crystal  symmetry  functional  unit cell volume [Å³]  number of formula units Z  volume per atom [Å³]
Mg2InAl3Te4Se4  P1  r2SCAN+rVV10  410.5  1  29.32